Compound  Symmetry  Method  Result
CuNiV4O12  C2  r²SCAN+U and HSE06  wavenumber of the highest-lying longitudinal polar phonon 1041 cm⁻¹
Hf2NiN  Cmcm  r²SCAN  Hf 5d projected DOS at the Fermi level (states/eV per Hf atom) 0.55; Ni 3d projected DOS at the Fermi level (states/eV per Ni atom) 0.34; N 2p projected DOS at the Fermi level (states/eV per N atom) 0.098